| formula | space group | functional | remark | volume per atom [Å3/atom] |
|---|---|---|---|---|
| Fr$_{2}$TlTaO$_{4}$ | Imm2, no. 44 | r2SCAN+rVV10 | - | 24.6 |
| ZrTi4VN6 | P3m1 | HSE12 | - | 9.5 |
| ScAl6GaP8 | P3m1 | WC | - | 21.1 |
| SrAg2Y | Fm-3m | DFT-LDA | - | 24.1 |
| YFeB$_{2}$O$_{6}$ | R$\bar{3}$, no. 148 | PET-OMat-S (machine-learned potential) | not the ground state | 10.6 |
| BaTaVO$_{6}$ | P2$_{1}$, no. 4 | r2SCAN+rVV10 | - | 13.0 |
| Ir4Ge3 | I4/mmm | r2SCAN meta-GGA | - | 15.6 |
| BaWF$_{8}$ | Pmma, no. 51 | r2SCAN meta-GGA | - | 13.2 |